DFT results

With r²SCAN+rVV10, we obtain for the NbAu2(11-20) (P6/mmm)/ZrOS(110) (P213) interface (remark: this method failed a lab check: work of separation) a W_sep of 1.96 J m-2.

Calculations on La(111) (Fm-3m)/Cs2SnCl6(111) (Fm-3m) with r²SCAN+rVV10 with HSE06 band edges (remark: this method failed a lab check: a barrier's change between two metals on one substrate) yield an n-type Schottky barrier of -0.25 eV and a p-type Schottky barrier of 4.16 eV.

Calculations on La at the Zr position paired with Ta at the Hf position in ordered Hf0.5Zr0.5O2 (space group Pc, #7) (ordered mixed crystal) with hybrid DFT (HSE06) (remark: some electrons of La_Zr–Ta_Hf(-4) may be the host's own) yield a metastable transition level (3-/4-) above Ev of 5.14 eV and a metastable transition level (3-/4-) below Ec of 0.44 eV.

Calculations on rhombohedral Ni6PdPt12 (space group R-3, #148) with DFT (r2SCAN) yield a ΔHf of -0.08 eV/atom.

With DFT (r2SCAN), we obtain for tetragonal ZrRh2Ir (space group P4/mmm, #123) a lightness in the CIE L*a*b* color space of 77, a color coordinate a* of 11, a yellowness (b*) of -2 and a C* value in CIELAB color space of 12.

With DFT (r2SCAN), we obtain for rhombohedral PdAu2Sn4 (space group R-3m, #166) (+2% [0001] uniaxial strain) a lowest ω_opt(Γ) (< 0 if imaginary) of 22.50 cm^-1.

With r²SCAN+U, we obtain for monoclinic NaCu2MnCl6 (space group C2/c, #15) an unsigned quadrupole coupling constant (QCC) of Cu of 25.5 MHz, a frequency of the uppermost Cu NQR line of 14.7 MHz, a zz component of the Mn electric-field-gradient tensor in its principal axis system of -3.10 ×10²¹ V/m², an EFG asymmetry parameter η at the Mn site of 0.23, an unsigned quadrupole coupling constant (QCC) of Mn of 24.7 MHz and a frequency of the uppermost Mn NQR line of 7.34 MHz.

Calculations on monoclinic ordered Rb1.5K0.5ZnPb (space group Pm, #6) ((001) plane strained biaxially by -2.25%) with DFT-PBEsol (remark: doubtful: the gap is so narrow that the bands may be inverted) yield an average electron effective mass of 0.25 m0.

Calculations on orthorhombic Ba2PtAg (space group Amm2, #38) with DFT (r2SCAN) yield a shear modulus of elasticity of 15.5 GPa, a Young's modulus of 40.3 GPa, a Poisson coefficient of 0.30, a ρ_calc of 7.41 g/cm³, a bulk modulus of 33.5 GPa and a universal anisotropy index (5G_V/GR + KV/KR − 6) of 0.20.

With DFT (r2SCAN), we obtain for monoclinic Bi(SO3)F (space group P21/m, #11) (remark: has imaginary modes; without LO-TO splitting) a maximum zone-center phonon frequency (no LO-TO splitting) of 965 cm^-1.

Calculations on tetragonal Ba6Cu3N5 (space group P42mc, #105) with DFT (r2SCAN) yield a NN Cu–N separation of 1.85 Å and a NN Ba–N separation of 2.71 Å.

With r²SCAN+rVV10, we obtain for K2NaCdCl5 (space group Cmc21) a Bader partial charge averaged over K sites of 0.86 e, a Bader partial charge averaged over Na sites of 0.87 e, a Bader partial charge averaged over Cd sites of 1.22 e and a Bader partial charge averaged over Cl sites of -0.76 e.